Calculated properties

V4CoSe8 (C2/m)
functional: PET-OMat-S (machine-learned potential)
unit cell volume: 480.4 Å³
number of atoms in the cell: 26

AgZn2InTe4 (I-4)
functional: r²SCAN+rVV10
unit cell volume: 490.9 Å³
number of formula units Z: 2